Simulation summary

With r2SCAN, we obtain for monoclinic PbPoO3 (space group Cc, monoclinic) a total spin moment per formula unit of 0.00 μB.